Calculated properties

tetragonal ZrOS (P4/nmm)
functional: r2SCAN meta-GGA
r2SCAN-calculated gap in the absence of spin-orbit effects: 1.19 eV

rhombohedral BaMg(CO<sub>3</sub>)<sub>2</sub> (No. 167), Mg interstitial (Mg<sub>i</sub>)
functional: r²SCAN with HSE06 band edges
remark: further charges may be stable
(2+/1+) charge transition level above the VBM: 3.69 eV
(2+/1+) charge transition level below the CBM: 2.59 eV
(1+/0) charge transition level above the VBM: 3.94 eV
donor ionization energy (1+/0): 2.34 eV

cubic SrPd<sub>4</sub>Sn<sub>12</sub> (No. 204)
functional: r2SCAN meta-GGA
interband contribution to ε<sub>2</sub> at 0.5 eV: 143
interband contribution to ε<sub>2</sub> at 0.75 eV: 88
interband contribution to ε<sub>2</sub> at 1 eV: 57
interband contribution to ε<sub>2</sub> at 1.25 eV: 43
interband contribution to ε<sub>2</sub> at 1.5 eV: 29
interband contribution to ε<sub>2</sub> at 2 eV: 27

MnB (Cmcm), dilute Al solute
functional: r2SCAN meta-GGA
remark: it replaces Mn; with a chemical potential of -0.82 eV for the replaced atom
solution energy relative to the elemental solute: 0.33 eV

tetragonal Sr<sub>4</sub>BiTe<sub>2</sub>Br (No. 139)
functional: DFT (PBEsol)
remark: doubtful
ε<sub>∞</sub> (isotropic average): 7.217
static refractive index n(0) averaged over directions: 2.686

hexagonal Sr<sub>2</sub>RuGa<sub>3</sub> (No. 194), (10-10) surface, 14.9 Å film
functional: r²SCAN+rVV10
electronic DOS in a window of about ±0.2 eV centered on the Fermi energy: 0.543 states/eV per atom

Li2La2Ti3O10 (I4/mmm)
functional: r2SCAN meta-GGA
mean atomic volume: 11.5 Å3/atom

tetragonal NbPtSi<sub>2</sub> (No. 129)
functional: HSE06 hybrid DFT
electronic DOS in a window of about ±0.2 eV centered on the Fermi energy: 0.400 states/eV per atom
arithmetic mean of the Voigt and Reuss shear moduli: 111.3 GPa
VRH-averaged elastic modulus E: 279.3 GPa
second-order elastic constant C<sub>11</sub>: 332.3 GPa
second-order elastic constant C<sub>12</sub>: 179.2 GPa
second-order elastic constant C<sub>13</sub>: 106.3 GPa

Tl2O3 (Ia-3)
functional: r2SCAN meta-GGA
ΔH<sub>f</sub>: -0.78 eV/atom
measured: formation enthalpy -390.6 kJ/mol (298 K)

LiHg3 (P63/mmc)
functional: r2SCAN meta-GGA
density of states at the Fermi level with spin-orbit coupling: 0.28 per eV per atom

Ca8AgIn2 (C2/m)
functional: r2SCAN meta-GGA
remark: metallic, and in good metals electrons carry most of the heat
B/G: 1.71
v<sub>l</sub>: 3.94 km/s
speed of sound (transverse waves): 2.26 km/s
average sound velocity: 2.51 km/s
Debye temperature: 233 K
κ<sub>min</sub>: 0.46 W m⁻¹ K⁻¹

Rb3ThPu2Te6 (C2/m)
functional: r²SCAN+rVV10
mean atomic volume: 39.0 Å3/atom

tetragonal CaRhSiN (No. 129)
functional: PET-OMAD-S (machine-learned potential)
mean atomic volume: 15.3 Å3/atom

monoclinic HfO2 (P21/c), Ba on Hf's site next to Sn on Hf's site
functional: HSE06 hybrid DFT
binding energy E<sub>b</sub> (E<sub>F</sub> = E<sub>v</sub> + E<sub>g</sub>/2, energy cost of separating the pair): 0.35 eV

cubic LaAuZnIn (No. 216)
functional: r2SCAN meta-GGA
absorption cross section per unit volume of a small sphere in water from 400 to 700 nm: 24 μm²/μm³
absorption cross section per unit volume of a small sphere in water from 700 to 1350 nm: 3.3 μm²/μm³

rhombohedral In<sub>2</sub>AsTe<sub>4</sub> (No. 166)
functional: rVV10
net spin moment: 0.00 Bohr magnetons per atom

hexagonal TaNiCu (No. 187)
functional: r2SCAN meta-GGA
unscreened Drude plasma frequency ħω_p: 5.74 eV
lowest unscreened intraband plasma energy over electric-field directions: 5.19 eV
lowest plasmon frequency: 16.42 eV
solar absorptance at zero transmittance: 40 %
luminous transmittance of a 10 nm thick film: 15 %
bandwidth of hyperbolic dispersion: 0.00 eV

Ba4Sb2O9 (P63/mmc)
functional: r²SCAN shifted to the HSE06 gap
refractive index at 589 nm (E ⊥ c): 1.88
refractive index n<sub>c</sub> at 589 nm: 1.89

Ba2AuZn3 (Fmmm)
functional: r2SCAN meta-GGA
unscreened Drude plasma frequency ħω_p: 4.17 eV
lowest unscreened intraband plasma energy over electric-field directions: 3.79 eV
lowest plasmon frequency: 7.58 eV
localised surface plasmon Q factor (−ε<sub>1</sub>/ε<sub>2</sub>) for 633 nm light: 1.1
solar absorptance at zero transmittance: 31 %
luminous transmittance of a 10 nm thick film: 44 %

La3Gd5O12 (I212121), at 300 K
functional: r2SCAN meta-GGA
cubic-to-harmonic force ratio in percent at classical thermal displacements: 15
four-phonon percentage of the total scattering rate of heat-carrying phonons: 3
percentage contribution of tunneling to thermal conductivity: 10

orthorhombic FeRhPt<sub>4</sub> (No. 38)
functional: PBEsol+DMFT
largest paramagnetic-state d-shell local moment at long times: 2.874 μ_B
max. d-shell μ<sub>inst</sub>: 3.030 μ_B

monoclinic CsSr(CO<sub>3</sub>)<sub>2</sub> (No. 15)
functional: r2SCAN meta-GGA
Sr 4d PDOS at E<sub>F</sub> (states/eV/Sr atom): 0.086
C 2p PDOS at E<sub>F</sub> (states/eV/C atom): 0.001
O 2p PDOS at E<sub>F</sub> (states/eV/O atom): 0.73

monoclinic MoTlOCl<sub>4</sub> (No. 5), -0.75% biaxial strain in the (100) plane
functional: rVV10
lowest ω<sub>opt</sub>(Γ) (< 0 if imaginary): 34.56 cm⁻¹

AgZnGaSe3 (Cm)
functional: the study of doping limits (r²SCAN, against HSE06's band edges)
n-type doping limit below the conduction band minimum: 0.194 eV
Fermi-level limit for hole doping, measured upward from the top of the valence band: -0.11 eV

ScNiBe2 (R-3m), (10-11) surface, no spin
functional: r2SCAN meta-GGA
E<sub>surf</sub>: 1.85 J m-2

hexagonal CaAlSi (No. 194)
functional: r2SCAN meta-GGA
absorption cross section per unit volume of a small sphere in water from 400 to 700 nm: 14 μm²/μm³
absorption cross section per unit volume of a small sphere in water from 700 to 1350 nm: 6.0 μm²/μm³

orthorhombic BaZrTe<sub>3</sub> (No. 62)
functional: r²SCAN+rVV10
modulus of rigidity: 21.3 GPa
Young's modulus E: 54.0 GPa
Poisson's ratio: 0.27
density: 6.06 g/cm³
modulus of hydrostatic compression: 37.9 GPa
universal elastic anisotropy (A<sub>U</sub>): 0.84

tetragonal La<sub>3</sub>Mn<sub>2</sub>N<sub>6</sub> (No. 139)
functional: r2SCAN meta-GGA
main component V<sub>zz</sub> of the EFG tensor at Mn: 4.84 ×10²¹ V/m²
(V<sub>xx</sub> − V<sub>yy</sub>)/V<sub>zz</sub> at the Mn site: 0.00
Mn quadrupolar coupling magnitude: 38.7 MHz
position of the highest-frequency peak in the manganese NQR spectrum: 11.6 MHz

monoclinic La<sub>2</sub>Y<sub>3</sub>Co<sub>2</sub> (No. 12)
functional: r2SCAN meta-GGA
La 5d PDOS at E<sub>F</sub> (states/eV/La atom): 0.97
La 4f PDOS at E<sub>F</sub> (states/eV/La atom): 0.075
Y 4d PDOS at E<sub>F</sub> (states/eV/Y atom): 0.70
Co 3d PDOS at E<sub>F</sub> (states/eV/Co atom): 0.35

La2Ir5B2 (R-3m)
functional: r2SCAN meta-GGA
absorption cross section per unit volume of a small sphere in water from 400 to 700 nm: 12 μm²/μm³
absorption cross section per unit volume of a small sphere in water from 700 to 1350 nm: 4.4 μm²/μm³

amorphous Ge14Se65S21
functional: r²SCAN with HSE06's shift
remark: a learned potential made the glass; this method failed a lab check: Tauc gap, between like materials
theoretical Tauc band gap: 1.800 eV

tetragonal Sr<sub>3</sub>Sn<sub>2</sub> (No. 127)
functional: r2SCAN meta-GGA
mean atomic volume: 37.3 Å3/atom